Simulation summary

formula, functional, work of separation W_sep [J m⁻²], closest atomic contact across the interface [Å], interface dipole [eV]
"InSe(0001) [P-6m2] with a BaSe3(101) overlayer, fit 2", r2SCAN+rVV10, 0.279, 3.09, -0.109
SiO2(001) [I-42d] with a ScAlN2(010) [wurtzite (10-10)] overlayer, r2SCAN+rVV10, 1.90, 1.72, -3.26